Calculated properties

Cd5ZnS5Te (space group P3m1), neutral S vacancy (site 2 of 5), 36-atom cell by r²SCAN -> average nearest-neighbor outward relaxation at the defect site 0.100 Å, largest displacement of a host atom 0.805 Å
InBi₃S₂SeTe₃ (space group Imm2, #44) by r²SCAN (remark: doubtful: the cell and its end members may not have kept one structure) -> energy relative to the composition-weighted average of In₄S₂SeTe₃ and Bi₄S₂SeTe₃ in their Imm2 forms 4.789 meV atom⁻¹
LiBeP (space group P4/nmm, #129), vanadium-for-lithium substitution by r2SCAN with HSE06 band edges -> no-phonon line energy for hole trapping by the defect in charge state 0 1.14 eV, Franck-Condon shift dFC for capture of a hole by a center of charge 0 0.33 eV, average vibrational quantum for hole capture by a center of charge 0 47 meV, lower bound on the Huang–Rhys factor S for hole capture in charge state 0 6.9, classical hole capture barrier from the configuration coordinate diagram (initial charge 0) 0.50 eV, emission maximum assuming radiative hole capture by a center of charge 0 0.81 eV
Ag2BrCl3 (space group Pm), sheet, 3 layers by LDA -> cleavage energy 0.25 J m⁻²
Hf₂Ni₆B (space group Fm3̄m, #225) by PBEsol+DMFT -> theoretical band gap Eg 0.00 eV
SrO₂ (space group P4₂/mnm, #136) by r²SCAN (remark: has imaginary modes) -> phonon ω_min (imaginary modes negative) -162 1/cm, maximum phonon frequency 997 1/cm
Y₂HgOsO₈ (space group Cmmm, #65) by r2SCAN shifted to the HSE06 gap -> refractive index extrapolated to infinite wavelength 2.82, ε∞ 7.97, refractive index n (λ = 589 nm) 3.48, Δn(λ → ∞) 0.682, birefringence at 589 nm 1.190, lowest photon energy with direct absorption coefficient α_dir ≥ 1 μm⁻¹ 1.50 eV
K₂S₂O₈ (space group P1̄, #2) by r²SCAN -> elastic constant C24 -2.4 GPa, elastic constant C25 -2.1 GPa, elastic constant C26 8.4 GPa, elastic constant C34 -1.7 GPa, elastic constant C35 -4.6 GPa, elastic constant C36 -4.4 GPa